Simulation summary

When SrBiFeTiO6 in R3, No. 146 is calculated with r2SCAN+U, the vibrational free energy (50 K) is 58 meV/atom, the vibrational free energy (100 K) is 56 meV/atom, the vibrational free energy (200 K) is 45 meV/atom, the vibrational free energy (298 K) is 26 meV/atom, the vibrational free energy (600 K) is -69 meV/atom and the vibrational free energy (1000 K) is -253 meV/atom.
We ran r2SCAN on SrRu2O6 in P-31m, No. 162 and found that its vibrational free energy (50 K) is 67 meV/atom, its vibrational free energy (100 K) is 65 meV/atom, its vibrational free energy (200 K) is 55 meV/atom, its vibrational free energy (298 K) is 39 meV/atom, its vibrational free energy (600 K) is -48 meV/atom and its vibrational free energy (1000 K) is -219 meV/atom.
We ran r2SCAN on Ca2MgO3 in P-3m1, No. 164 and found that its vibrational free energy (50 K) is 59 meV/atom, its vibrational free energy (100 K) is 58 meV/atom, its vibrational free energy (200 K) is 51 meV/atom, its vibrational free energy (298 K) is 36 meV/atom, its vibrational free energy (600 K) is -48 meV/atom and its vibrational free energy (1000 K) is -216 meV/atom.
When Rb5(HF2)F4·2H2O in Pccn is calculated with r2SCAN, the vibrational free energy (50 K) is 106 meV/atom, the vibrational free energy (100 K) is 102 meV/atom, the vibrational free energy (200 K) is 84 meV/atom, the vibrational free energy (298 K) is 58 meV/atom, the vibrational free energy (600 K) is -56 meV/atom and the vibrational free energy (1000 K) is -256 meV/atom.
When TaSb3S8 in R-3m, No. 166 is calculated with r2SCAN+rVV10, the vibrational free energy (50 K) is 34 meV/atom, the vibrational free energy (100 K) is 30 meV/atom, the vibrational free energy (200 K) is 11 meV/atom, the vibrational free energy (298 K) is -18 meV/atom, the vibrational free energy (600 K) is -149 meV/atom and the vibrational free energy (1000 K) is -383 meV/atom.
When BaSbF5 in Pbcm is calculated with r2SCAN, the vibrational free energy (50 K) is 40 meV/atom, the vibrational free energy (100 K) is 36 meV/atom, the vibrational free energy (200 K) is 18 meV/atom, the vibrational free energy (298 K) is -9 meV/atom, the vibrational free energy (600 K) is -134 meV/atom and the vibrational free energy (1000 K) is -358 meV/atom.
We ran r2SCAN+U on Ni2MnGeO6 in R3, No. 146 and found that its vibrational free energy (50 K) is 74 meV/atom, its vibrational free energy (100 K) is 73 meV/atom, its vibrational free energy (200 K) is 68 meV/atom, its vibrational free energy (298 K) is 56 meV/atom, its vibrational free energy (600 K) is -16 meV/atom and its vibrational free energy (1000 K) is -167 meV/atom.
When Zr2InC MAX phase is calculated with r2SCAN, the vibrational free energy (50 K) is 47 meV/atom, the vibrational free energy (100 K) is 45 meV/atom, the vibrational free energy (200 K) is 30 meV/atom, the vibrational free energy (298 K) is 6 meV/atom, the vibrational free energy (600 K) is -107 meV/atom and the vibrational free energy (1000 K) is -315 meV/atom.